DFT results

crystal & space group & system & functional & remark & calculated E_g [eV] \\
\hline
Sr2Ag2IrO6 & C2/m & - & r2SCAN & - & 0.44 \\
SrSn4Se5 & Immm & - & r²SCAN+rVV10 & - & 0.25 \\
RbScGeTe3 & P21/m & - & HSE06 & - & 1.21 \\
inverse spinel NiFe2O4 & Imma & on the r2SCAN+U structure & HSE06 & - & 2.60 \\
Tb2GeH3 & Cmcm & - & r2SCAN & 4f levels left out & 0.00 \\
La2Zn2Sn & Cmmm & - & r2SCAN & - & 0.00 \\
NiS2O6F2 & P-3 & - & HSE06 & - & 5.92 \\
CsCdCoH6 & P312 & at 3 GPa & r2SCAN & - & 2.33 \\